Computed values

- RuNi2Sn (#225): SevenNet-l3i5 (machine-learned potential) unit cell volume (Z = 4) 221.2 Å³
- Zr18Mo8NiSi (P-6m2): r²SCAN unit cell volume 571.5 Å³, number of formula units Z 1
- MoWS4 (#187): r2SCAN+D3(BJ) unit cell volume 107.5 Å³, number of formula units Z 1, volume per atom 17.91 Å³
- Ra2MgTeO6 (R-3m): r²SCAN unit cell volume (hexagonal axes) 882.0 Å³, number of formula units Z 6, volume per atom 14.70 Å³